| Compound | Space group | Theory | Remark | Result |
|---|---|---|---|---|
| Sc2GeTe | R3m, #160 | PBEsol | - | cell volume V (hexagonal axes) 272.4 Å³; number of atoms in the cell 12 |
| ordered Al0.5In0.5Se | Cm, #8 | PBEsol | doubtful: it relaxed to a cell whose proportions differ from the given one's by over 8% | conventional cell volume (8 atoms) 180.4 Å³; volume per atom 22.55 Å³ |
| Cs2Te | Pbcm | r2SCAN | - | cell volume 692.5 Å³; number of atoms in the cell 12; volume per atom 57.71 Å³ |
| AgTiF6 | P-1 | r²SCAN+U+rVV10 | - | unit cell volume 105.4 Å³; number of formula units Z 1; volume per atom 13.18 Å³ |
| Co2CuGe | I4/mmm | r2SCAN | - | volume of the unit cell (8 atoms) 90.88 Å³; volume per atom 11.36 Å³ |
| CdRb2F2Cl2 | I4/mmm, #139 | AM05 | - | cell volume V 340.5 Å³; number of formula units Z 2 |
| dicalcium ruthenate | Pbca, #61 | HSE06 | - | cell volume V (28 atoms) 355.6 Å³ |
| YGdCs2Cl6 | Fm-3m, #225 | r2SCAN | - | unit cell volume 1257 Å³; number of atoms in the cell 40 |
| FeFrF3 | C2/m, #12 | r²SCAN+U | - | unit-cell volume 535.8 Å³; number of formula units Z 6 |
| Hf2SiGeO8 | C222 | PBEsol | - | unit cell volume (24 atoms) 282.5 Å³; volume per atom 11.77 Å³ |
| GaCoBaN2 | I4/mmm, #139 | r2SCAN | - | unit-cell volume (20 atoms) 345.8 Å³; volume per atom 17.29 Å³ |
| AlInZnSe3Te | P1, #1 | LDA | - | volume of the unit cell (Z = 1) 178.6 Å³; volume per atom 25.51 Å³ |